According to vdW-DF2, VMo$_8$ (I4/mmm) has a cell volume V of 297.2 Å³, a number of formula units Z of 2 and a volume per atom of 16.51 Å³.

At the DFT (PBEsol) level, Rb$_2$PdH$_2$ (I4/mmm) shows a volume of the unit cell of 228.2 Å³ and a number of atoms in the cell of 10.

According to r2SCAN meta-GGA, Nb$_4$B$_3$C$_2$ (Cmcm) has a cell volume V of 383.0 Å³ and a number of atoms in the cell of 36.

According to PET-MAD-S 1.6 (machine-learned potential), Ti$_2$NbVSi$_8$ (C222) has a unit-cell volume (24 atoms) of 327.7 Å³ and a volume per atom of 13.66 Å³.

According to PET-MAD-S 1.6 (machine-learned potential), BeZnSi$_2$P$_4$ (Aem2) has a cell volume V of 571.7 Å³ and a number of formula units Z of 4.

At the MEAM (force field) level, D024 TiPt3 (P63/mmc) shows a volume of the unit cell of 245.3 Å³ and a number of formula units Z of 4.

At the PET-OMAD-S (machine-learned potential) level, CuIn$_3$P$_2$S$_2$ (P$\bar{4}$m2) shows a unit cell volume of 184.3 Å³ and a number of formula units Z of 1.

At the PET-OMat-S (machine-learned potential) level, TiCoNiSi$_6$ (P3m1) shows a unit cell volume of 128.0 Å³ and a number of atoms in the cell of 9.

According to r²SCAN+rVV10, CaGeI$_4$ (P2$_1$/m) has a unit-cell volume of 454.1 Å³, a number of formula units Z of 2 and a volume per atom of 37.84 Å³.

At the PET-OMAD-S (machine-learned potential) level, beta-cristobalite SiO$_2$ (I$\bar{4}$2d) shows a conventional cell volume (12 atoms) of 183.0 Å³.

According to DFT (PBEsol), In$_2$AlP$_2$As (P$\bar{3}$m1) has a unit-cell volume of 117.3 Å³ and a number of atoms in the cell of 6.

According to DFT (PBEsol), Mg3Ga (Pm-3m) has a cell volume V of 80.26 Å³ and a number of atoms in the cell of 4.

According to DFT (PBEsol), Cs$_2$N$_3$Br (P4/mbm) has a unit cell volume of 320.4 Å³ and a number of formula units Z of 2.

At the r2SCAN meta-GGA level, Y$_2$AlGe$_2$ (Immm) shows a unit-cell volume (Z = 2) of 213.5 Å³.

According to PET-MAD-S 1.6 (machine-learned potential), Mo$_3$Mn$_3$Pt$_2$ (P$\bar{6}$m2) has a volume of the conventional unit cell (Z = 1) of 110.6 Å³ and a volume per atom of 13.82 Å³.

At the HSE06 hybrid DFT level, SrMg$_3$O$_4$ (Pm$\bar{3}$m) shows a unit-cell volume (Z = 1) of 94.69 Å³.

At the r2SCAN meta-GGA level, Nb$_3$Se$_4$ (P6$_3$/m) shows a unit cell volume of 308.3 Å³ and a number of atoms in the cell of 14.

According to SevenNet-0+D3(BJ) (machine-learned potential), Sb$_4$O$_2$S$_2$TeSe (Cm) has a volume of the conventional unit cell of 462.8 Å³ and a number of formula units Z of 2.

According to DFT (PBE), TbCoH$_3$ (Pm$\bar{3}$m) has a unit-cell volume (5 atoms) of 43.40 Å³ and a volume per atom of 8.680 Å³.

At the r2SCAN meta-GGA level, CrNiRu3 (P21/m) shows a cell volume of 127.8 Å³ and a number of formula units Z of 2.

According to r2SCAN meta-GGA, Ta$_2$TiCr$_3$P$_3$ (Amm2) has a unit cell volume of 233.4 Å³ and a number of atoms in the cell of 18.

At the HSE06 hybrid DFT level, Cs$_2$ZnF$_4$ (I4/mmm) shows a unit cell volume (Z = 2) of 271.4 Å³ and a volume per atom of 19.39 Å³.

According to r2SCAN meta-GGA, MnPaP$_2$N$_6$ (C2/c) has a cell volume V of 437.2 Å³ and a number of formula units Z of 4.

According to PET-OMat-S (machine-learned potential), ordered Ga$_{0.5}$Al$_{0.5}$P (R3m) has a cell volume V (hexagonal axes, 24 atoms) of 500.8 Å³ and a volume per atom of 20.87 Å³.